When the titanium nitride Ti₆N in #162 (+1.5% biaxial strain in (0001), no Poisson relaxation) is calculated with HSE06, the theoretical VBM–CBM gap is 0.00 eV.